Al4Si4AsP3 [Cm] by r2SCAN+D3(BJ) -> hole mass (harmonic mean over directions) 0.287 m_e, energy of mixing from AlSiP and AlSiAs in the P3m1 structure 0.274 meV/atom
RaPbCl6 [R-3], on the lattice of RaSnCl6 by PBEsol (remark: doubtful) -> hole mass (harmonic mean over directions) 1.915 m_e
KHBr2 [C2/c] by r2SCAN (remark: doubtful) -> hole mass (harmonic mean over directions) 1.362 m_e
ThSe2Cl2 [C2/m] by r2SCAN+rVV10 (remark: doubtful) -> hole mass (harmonic mean over directions) 1.175 m_e
Ba3NiNb2O9 [P-3m1], -0.75% uniaxial strain along [11-20] by PBEsol (remark: doubtful) -> hole mass (harmonic mean over directions) 3.196 m_e
brookite titanium(IV) oxide [Pbca], +4.5% shear, axes [010] and [001] by LDA -> hole mass (harmonic mean over directions) 1.535 m_e [expt.: unstrained TiO2 (anatase, I41/amd): hole mass = 0.8 m_e]
ordered CsTa0.5Nb0.5O3 [Imm2] by r2SCAN -> hole mass (harmonic mean over directions) 2.710 m_e
CdP2 [Pna21], at 4 GPa by TASK -> hole mass (harmonic mean over directions) 0.530 m_e
CHN5O3 [Cc], -1.6% uniaxial strain parallel to [001] by r2SCAN+D3(BJ) (remark: doubtful) -> hole mass (harmonic mean over directions) 4.007 m_e
KZnCoH6 [P312] by PBEsol -> hole mass (harmonic mean over directions) 2.292 m_e, shear modulus (Hill average) 18.71 GPa, Young's modulus (Hill average) 48.68 GPa, elastic constant C11 97.64 GPa, elastic constant C12 39.41 GPa
Ga3Al2P4Sb [Imm2], +4.5% biaxial strain in the (001) plane, other dimensions held by OFR2 -> hole mass (harmonic mean over directions) 0.210 m_e
GdHBr2 [P63/mmc] by HSE06+D3(BJ) -> hole mass (harmonic mean over directions) 0.740 m_e, shear modulus (Hill average) 22.00 GPa, Young's modulus (Hill average) 54.22 GPa, elastic constant C11 104.9 GPa, elastic constant C12 23.93 GPa, elastic constant C13 10.23 GPa